First-principles data

formula  functional  remark  result
a-Ge45Sb25Te30  r2SCAN+rVV10  a learned potential made the glass; this method failed its lab check; its conductivities tend to be low  Allen-Feldman thermal conductivity (600 K) 0.167 W/(m K)
a-In0.5Si0.3W0.2O1.95  r2SCAN+rVV10  a learned potential made the glass; this method failed its lab check; its conductivities tend to be low  Allen-Feldman thermal conductivity (100 K) 0.347 W/(m K); Allen-Feldman thermal conductivity (150 K) 0.439 W/(m K); Allen-Feldman thermal conductivity (200 K) 0.500 W/(m K); Allen-Feldman thermal conductivity (250 K) 0.542 W/(m K); Allen-Feldman thermal conductivity (400 K) 0.614 W/(m K); Allen-Feldman thermal conductivity (500 K) 0.639 W/(m K)
a-Al0.56Hf0.44OxNy (N/(N+O) = 0.13)  r2SCAN+rVV10  a learned potential made the glass; this method failed its lab check; its conductivities tend to be low  Allen-Feldman thermal conductivity (100 K) 0.366 W/(m K); Allen-Feldman thermal conductivity (150 K) 0.548 W/(m K); Allen-Feldman thermal conductivity (200 K) 0.696 W/(m K); Allen-Feldman thermal conductivity (250 K) 0.810 W/(m K); Allen-Feldman thermal conductivity (400 K) 1.01 W/(m K); Allen-Feldman thermal conductivity (500 K) 1.07 W/(m K)
amorphous Sb16Ge14Se53Te17  r2SCAN+rVV10  a learned potential made the glass; this method failed its lab check; its conductivities tend to be low  Allen-Feldman thermal conductivity (100 K) 0.126 W/(m K); Allen-Feldman thermal conductivity (150 K) 0.132 W/(m K); Allen-Feldman thermal conductivity (200 K) 0.135 W/(m K); Allen-Feldman thermal conductivity (250 K) 0.136 W/(m K); Allen-Feldman thermal conductivity (400 K) 0.137 W/(m K); Allen-Feldman thermal conductivity (500 K) 0.138 W/(m K)
a-B–C–H (5 at.% B, 80 at.% C and 15 at.% H, ρ = 1.950 g/cm³)  r2SCAN+rVV10  a learned potential made the glass; this method failed its lab check; its conductivities tend to be low  Allen-Feldman thermal conductivity (600 K) 2.07 W/(m K)
a-Si0.66Zr0.19La0.15OxNy (N/(N+O) = 0.59)  r2SCAN+rVV10  a learned potential made the glass; this method failed its lab check; its conductivities tend to be low  Allen-Feldman thermal conductivity (100 K) 0.362 W/(m K); Allen-Feldman thermal conductivity (150 K) 0.523 W/(m K); Allen-Feldman thermal conductivity (200 K) 0.644 W/(m K); Allen-Feldman thermal conductivity (250 K) 0.734 W/(m K); Allen-Feldman thermal conductivity (400 K) 0.894 W/(m K); Allen-Feldman thermal conductivity (500 K) 0.950 W/(m K)
a-In0.6Zn0.27Ga0.13O1.365  r2SCAN+rVV10  a learned potential made the glass; this method failed its lab check; its conductivities tend to be low  Allen-Feldman thermal conductivity (100 K) 0.447 W/(m K); Allen-Feldman thermal conductivity (150 K) 0.580 W/(m K); Allen-Feldman thermal conductivity (200 K) 0.670 W/(m K); Allen-Feldman thermal conductivity (250 K) 0.731 W/(m K); Allen-Feldman thermal conductivity (400 K) 0.823 W/(m K); Allen-Feldman thermal conductivity (500 K) 0.849 W/(m K)
amorphous Ge9Se81S10  r2SCAN+rVV10  a learned potential made the glass; this method failed its lab check; its conductivities tend to be low  Allen-Feldman thermal conductivity (100 K) 0.119 W/(m K); Allen-Feldman thermal conductivity (150 K) 0.124 W/(m K); Allen-Feldman thermal conductivity (200 K) 0.127 W/(m K); Allen-Feldman thermal conductivity (250 K) 0.128 W/(m K); Allen-Feldman thermal conductivity (400 K) 0.129 W/(m K); Allen-Feldman thermal conductivity (500 K) 0.129 W/(m K)
a-Al0.45Y0.24Si0.19Hf0.12O1.655  r2SCAN+rVV10  a learned potential made the glass; this method failed its lab check; its conductivities tend to be low  Allen-Feldman thermal conductivity (600 K) 1.06 W/(m K)
amorphous Ta34Zr30Y20Sc16 oxide  r2SCAN+rVV10  a learned potential made the glass; this method failed its lab check; its conductivities tend to be low  Allen-Feldman thermal conductivity (600 K) 1.01 W/(m K)
a-Hf0.79Mg0.16La0.05O1.815  r2SCAN+rVV10  a learned potential made the glass; this method failed its lab check; its conductivities tend to be low  Allen-Feldman thermal conductivity (600 K) 0.975 W/(m K)
a-C0.71Si0.29 (ρ = 2.052 g/cm³)  r2SCAN+rVV10  a learned potential made the glass; this method failed its lab check; its conductivities tend to be low  Allen-Feldman thermal conductivity (600 K) 1.15 W/(m K)
a-Zr0.5La0.38Si0.12O1.81  r2SCAN+rVV10  a learned potential made the glass; this method failed its lab check; its conductivities tend to be low  Allen-Feldman thermal conductivity (100 K) 0.412 W/(m K); Allen-Feldman thermal conductivity (150 K) 0.565 W/(m K); Allen-Feldman thermal conductivity (200 K) 0.673 W/(m K); Allen-Feldman thermal conductivity (250 K) 0.746 W/(m K); Allen-Feldman thermal conductivity (400 K) 0.858 W/(m K); Allen-Feldman thermal conductivity (500 K) 0.891 W/(m K)
a-Ti0.42Te0.58O2  r2SCAN+rVV10  a learned potential made the glass; this method failed its lab check; its conductivities tend to be low  Allen-Feldman thermal conductivity (100 K) 0.336 W/(m K); Allen-Feldman thermal conductivity (150 K) 0.457 W/(m K); Allen-Feldman thermal conductivity (200 K) 0.545 W/(m K); Allen-Feldman thermal conductivity (250 K) 0.610 W/(m K); Allen-Feldman thermal conductivity (400 K) 0.717 W/(m K); Allen-Feldman thermal conductivity (500 K) 0.751 W/(m K)
a-Sn0.68In0.32O1.84  r2SCAN+rVV10  a learned potential made the glass; this method failed its lab check; its conductivities tend to be low  Allen-Feldman thermal conductivity (600 K) 0.918 W/(m K)
a-Si0.79C0.21 (ρ = 2.414 g/cm³)  r2SCAN+rVV10  a learned potential made the glass; this method failed its lab check; its conductivities tend to be low  Allen-Feldman thermal conductivity (600 K) 0.823 W/(m K)
a-As7Ge42Se22Te29  r2SCAN+rVV10  a learned potential made the glass; this method failed its lab check; its conductivities tend to be low  Allen-Feldman thermal conductivity (100 K) 0.148 W/(m K); Allen-Feldman thermal conductivity (150 K) 0.155 W/(m K); Allen-Feldman thermal conductivity (200 K) 0.158 W/(m K); Allen-Feldman thermal conductivity (250 K) 0.160 W/(m K); Allen-Feldman thermal conductivity (400 K) 0.162 W/(m K); Allen-Feldman thermal conductivity (500 K) 0.162 W/(m K)
a-As39Se28Te33  r2SCAN+rVV10  a learned potential made the glass; this method failed its lab check; its conductivities tend to be low  Allen-Feldman thermal conductivity (100 K) 0.128 W/(m K); Allen-Feldman thermal conductivity (150 K) 0.133 W/(m K); Allen-Feldman thermal conductivity (200 K) 0.135 W/(m K); Allen-Feldman thermal conductivity (250 K) 0.136 W/(m K); Allen-Feldman thermal conductivity (400 K) 0.137 W/(m K); Allen-Feldman thermal conductivity (500 K) 0.138 W/(m K)
a-Se0.5As0.3Te0.2  r2SCAN+rVV10  a learned potential made the glass; this method failed its lab check; its conductivities tend to be low  Allen-Feldman thermal conductivity (100 K) 0.133 W/(m K); Allen-Feldman thermal conductivity (150 K) 0.140 W/(m K); Allen-Feldman thermal conductivity (200 K) 0.143 W/(m K); Allen-Feldman thermal conductivity (250 K) 0.144 W/(m K); Allen-Feldman thermal conductivity (400 K) 0.146 W/(m K); Allen-Feldman thermal conductivity (500 K) 0.146 W/(m K)
a-Hf0.5Si0.5OxNy (N/(N+O) = 0.5)  r2SCAN+rVV10  a learned potential made the glass; this method failed its lab check; its conductivities tend to be low  Allen-Feldman thermal conductivity (100 K) 0.308 W/(m K); Allen-Feldman thermal conductivity (150 K) 0.439 W/(m K); Allen-Feldman thermal conductivity (200 K) 0.545 W/(m K); Allen-Feldman thermal conductivity (250 K) 0.628 W/(m K); Allen-Feldman thermal conductivity (400 K) 0.779 W/(m K); Allen-Feldman thermal conductivity (500 K) 0.832 W/(m K)
a-Ti0.58Ta0.42O2.21  r2SCAN+rVV10  a learned potential made the glass; this method failed its lab check; its conductivities tend to be low  Allen-Feldman thermal conductivity (100 K) 0.399 W/(m K); Allen-Feldman thermal conductivity (150 K) 0.575 W/(m K); Allen-Feldman thermal conductivity (200 K) 0.706 W/(m K); Allen-Feldman thermal conductivity (250 K) 0.803 W/(m K); Allen-Feldman thermal conductivity (400 K) 0.965 W/(m K); Allen-Feldman thermal conductivity (500 K) 1.02 W/(m K)
a-Al0.62Si0.38OxNy (N/(N+O) = 0.43)  r2SCAN+rVV10  a learned potential made the glass; this method failed its lab check; its conductivities tend to be low  Allen-Feldman thermal conductivity (100 K) 0.503 W/(m K); Allen-Feldman thermal conductivity (150 K) 0.796 W/(m K); Allen-Feldman thermal conductivity (200 K) 1.02 W/(m K); Allen-Feldman thermal conductivity (250 K) 1.18 W/(m K); Allen-Feldman thermal conductivity (400 K) 1.46 W/(m K); Allen-Feldman thermal conductivity (500 K) 1.55 W/(m K)
a-Al0.44Ti0.33Si0.17La0.06O1.75  r2SCAN+rVV10  a learned potential made the glass; this method failed its lab check; its conductivities tend to be low  Allen-Feldman thermal conductivity (100 K) 0.466 W/(m K); Allen-Feldman thermal conductivity (150 K) 0.697 W/(m K); Allen-Feldman thermal conductivity (200 K) 0.870 W/(m K); Allen-Feldman thermal conductivity (250 K) 0.996 W/(m K); Allen-Feldman thermal conductivity (400 K) 1.21 W/(m K); Allen-Feldman thermal conductivity (500 K) 1.28 W/(m K)
a-Si0.67C0.33 (ρ = 2.352 g/cm³)  r2SCAN+rVV10  a learned potential made the glass; this method failed its lab check; its conductivities tend to be low  Allen-Feldman thermal conductivity (600 K) 0.858 W/(m K)
a-As31Ge24Se37Te8  r2SCAN+rVV10  a learned potential made the glass; this method failed its lab check; its conductivities tend to be low  Allen-Feldman thermal conductivity (100 K) 0.134 W/(m K); Allen-Feldman thermal conductivity (150 K) 0.143 W/(m K); Allen-Feldman thermal conductivity (200 K) 0.147 W/(m K); Allen-Feldman thermal conductivity (250 K) 0.148 W/(m K); Allen-Feldman thermal conductivity (400 K) 0.151 W/(m K); Allen-Feldman thermal conductivity (500 K) 0.151 W/(m K)
a-As45Se55  r2SCAN+rVV10  a learned potential made the glass; this method failed its lab check; its conductivities tend to be low  Allen-Feldman thermal conductivity (100 K) 0.136 W/(m K); Allen-Feldman thermal conductivity (150 K) 0.146 W/(m K); Allen-Feldman thermal conductivity (200 K) 0.150 W/(m K); Allen-Feldman thermal conductivity (250 K) 0.152 W/(m K); Allen-Feldman thermal conductivity (400 K) 0.155 W/(m K); Allen-Feldman thermal conductivity (500 K) 0.155 W/(m K)
a-Si0.94B0.06O1.97  r2SCAN+rVV10  a learned potential made the glass; this method failed its lab check; its conductivities tend to be low  Allen-Feldman thermal conductivity (100 K) 0.473 W/(m K); Allen-Feldman thermal conductivity (150 K) 0.656 W/(m K); Allen-Feldman thermal conductivity (200 K) 0.784 W/(m K); Allen-Feldman thermal conductivity (250 K) 0.877 W/(m K); Allen-Feldman thermal conductivity (400 K) 1.04 W/(m K); Allen-Feldman thermal conductivity (500 K) 1.11 W/(m K)
a-Zn0.76Mg0.24O  r2SCAN+rVV10  a learned potential made the glass; this method failed its lab check; its conductivities tend to be low  Allen-Feldman thermal conductivity (600 K) 0.892 W/(m K)
a-Hf0.9Al0.1OxNy (N/(N+O) = 0.5)  r2SCAN+rVV10  a learned potential made the glass; this method failed its lab check; its conductivities tend to be low  Allen-Feldman thermal conductivity (100 K) 0.392 W/(m K); Allen-Feldman thermal conductivity (150 K) 0.532 W/(m K); Allen-Feldman thermal conductivity (200 K) 0.645 W/(m K); Allen-Feldman thermal conductivity (250 K) 0.730 W/(m K); Allen-Feldman thermal conductivity (400 K) 0.874 W/(m K); Allen-Feldman thermal conductivity (500 K) 0.920 W/(m K)
a-Ga18S49Se33  r2SCAN+rVV10  a learned potential made the glass; this method failed its lab check; its conductivities tend to be low  Allen-Feldman thermal conductivity (100 K) 0.142 W/(m K); Allen-Feldman thermal conductivity (150 K) 0.152 W/(m K); Allen-Feldman thermal conductivity (200 K) 0.156 W/(m K); Allen-Feldman thermal conductivity (250 K) 0.159 W/(m K); Allen-Feldman thermal conductivity (400 K) 0.162 W/(m K); Allen-Feldman thermal conductivity (500 K) 0.162 W/(m K)
a-Si0.89Mg0.11O1.89  r2SCAN+rVV10  a learned potential made the glass; this method failed its lab check; its conductivities tend to be low  Allen-Feldman thermal conductivity (100 K) 0.480 W/(m K); Allen-Feldman thermal conductivity (150 K) 0.671 W/(m K); Allen-Feldman thermal conductivity (200 K) 0.803 W/(m K); Allen-Feldman thermal conductivity (250 K) 0.899 W/(m K); Allen-Feldman thermal conductivity (400 K) 1.07 W/(m K); Allen-Feldman thermal conductivity (500 K) 1.13 W/(m K)
a-Sn0.73Ga0.17In0.1O1.865  r2SCAN+rVV10  a learned potential made the glass; this method failed its lab check; its conductivities tend to be low  Allen-Feldman thermal conductivity (600 K) 0.904 W/(m K)